Computed values

Al₂PAs (R3m)
functional: RPBE
unit cell volume (hexagonal axes): 548.0 Å³
number of formula units Z: 6

Sc3InBi2O4 (Amm2)
functional: SevenNet-0 (machine-learned potential)
cell volume: 381.3 Å³
number of atoms in the cell: 20

Ga₄AsP₃ (P4̄3m)
functional: LDA
unit cell volume: 161.2 Å³
number of formula units Z: 1

LuTiSi (P4/nmm)
functional: r²SCAN+SOC
unit cell volume (6 atoms): 116.0 Å³

wurtzite InSb (P6₃mc)
functional: PBE
cell volume (4 atoms): 145.6 Å³

Rb₂SiGeH₆ (Pm)
functional: PBEsol
cell volume V (10 atoms): 175.5 Å³

CaB₂C₂ (I4/mcm)
functional: PET-OMAD-S (machine-learned potential)
volume of the unit cell: 206.9 Å³
number of atoms in the cell: 20

Cd₂SnPbSe₄ (R3m)
functional: PET-OMat-S (machine-learned potential)
cell volume V (hexagonal axes): 629.6 Å³
number of atoms in the cell: 24